DFT results

| Compound | Symmetry | System | Method | Sommerfeld constant [mJ/(mol K²)] | measured |
|---|---|---|---|---|---|
| Ru4Ag2CuNi5 | Cm | Cm chemical order, 33% hetero-pairs | PBEsol+DMFT | 93.65 | - |
| tetragonal SRO (SrRuO3) | I4/mcm | biaxially strained by -1% in the (110) plane | PBEsol+DMFT | 36.550 | unstrained SrRuO3 (Pnma): Sommerfeld coefficient 33 mJ/(mol K²) |
| Ru2NiAl3 | P4/mmm | - | PBEsol+DMFT | 7.944 | - |
| NbAlN2 | P3m1 | - | PBEsol+DMFT | 4.984 | - |
| Co5Cu | P-6m2 | - | PBEsol+DMFT | 75.06 | - |
| Sc4FeTe(001) slab | C2/c | 5.1 Å thick film | PBEsol+DMFT | 13.962 | - |
| NiSe2 | P-3m1 | sheet, 2 layers | PBEsol+DMFT | 4.728 | - |
| V2Pd2GeSi | Pmc2_1 | - | PBEsol+DMFT | 34.410 | - |